Crystal & Symmetry & Method & Result \\
\hline
Mn$_2$GeO$_4$ & Fd$\bar{3}$m, cubic & r2SCAN+U & volume of the unit cell (Z = 8) 626.6 Å³ \\
Zn$_3$HgS$_4$ & R3m, rhombohedral & DFT (PBEsol) & unit-cell volume (hexagonal axes) 494.6 Å³; number of formula units Z 3 \\